Simulation summary

* Nb2P4O15 (P21, #4): DFT-r2SCAN total spin moment 0.00 μB/formula unit
* B2O3 (I213): r²SCAN+rVV10 magnetic moment 0.00 μB per formula unit
* tetrataenite (FeNi): DFT (LDA) total magnetic moment 3.31 μB per formula unit
* Mn3Al2Ge (Cmmm, #65): LDA (VWN) (remark: other calculations of this phase find no net moment) total magnetic moment per formula unit 6.30 μB
* GdHg2 (P6/mmm, #191): DFT-r2SCAN net moment 7.6 μB/formula unit
* Co6Ge2B (Amm2, #38): DFT-r2SCAN total spin moment 0.00 μB per formula unit
* CsK2 (P63/mmc): DFT-r2SCAN net moment per formula unit 0.00 μB
* Cu5Al (C2/m, #12): DFT-r2SCAN magnetic moment 0.00 μB per formula unit
* PtInAl (Cmce): DFT-r2SCAN magnetic moment 0.00 μB/formula unit
* W3TiC4 (P-6m2, #187): DFT-PBEsol (remark: doubtful: two programs disagree under PBEsol; another spin order may be lower) total spin moment per formula unit 0.55 μB
* CsVN2 (Fd-3m, #227): DFT-PBE total spin moment 0.00 μB per formula unit
* Rh4CoAl3 (P3m1, #156): DFT-PBE (remark: another spin order may be lower) total spin moment 1.08 μB per formula unit
* CaMn2GaSiTe6 (P31c): DFT-r2SCAN magnetic moment 9.00 μB/formula unit
* KAg2Si2 (I4/mmm, #139): DFT-PBE magnetic moment 0.00 μB per formula unit
* BaZrWN4 (P21/m): DFT-r2SCAN total magnetization per formula unit 0.00 μB
* Sc11V8C19 (R3m, #160): DFT-r2SCAN (remark: the magnetic order is undecided) net moment per formula unit 0.44 μB